Calculated properties

- LaFeSi (space group P4/nmm): r2SCAN average linear thermal expansivity at T = 300 K 10.8 ppm/K, average linear CTE (300–1000 K) 11.5 ppm/K, αL (full QHA, 300 K) 11.4 ppm/K, electronic thermal expansion coefficient αel 0.1 ppm/K, Gruneisen constant at 300 K 1.02, thermal pressure coefficient at 300 K 1.9 MPa/K
- Ta (space group Im3̄m): r2SCAN average linear thermal expansivity at T = 300 K 6.5 ppm/K, average linear CTE (300–1000 K) 6.8 ppm/K, αL (full QHA, 300 K) 6.7 ppm/K, electronic thermal expansion coefficient αel 0.2 ppm/K, Gruneisen constant at 300 K 1.69, thermal pressure coefficient at 300 K 3.9 MPa/K [measured: linear thermal expansion coefficient 6.55 10⁻⁶/K (bcc, 273 to 373 K), Grüneisen parameter 1.75 (from cV/beta extrapolated to 0 K)]
- Ca₅Si₃ (space group I4/mcm): r2SCAN average linear thermal expansivity at T = 300 K 14.1 ppm/K, average linear CTE (300–1000 K) 14.5 ppm/K, αL (full QHA, 300 K) 15.0 ppm/K, electronic thermal expansion coefficient αel -0.2 ppm/K, Gruneisen constant at 300 K 1.23, thermal pressure coefficient at 300 K 1.8 MPa/K
- hcp Hf: r2SCAN average linear thermal expansivity at T = 300 K 6.4 ppm/K, average linear CTE (300–1000 K) 6.6 ppm/K, αL (full QHA, 300 K) 6.5 ppm/K, electronic thermal expansion coefficient αel 0.1 ppm/K, Gruneisen constant at 300 K 1.14, thermal pressure coefficient at 300 K 2.1 MPa/K [measured: linear thermal expansion coefficient 6.12 10⁻⁶/K (298 K), Grüneisen parameter 0.98]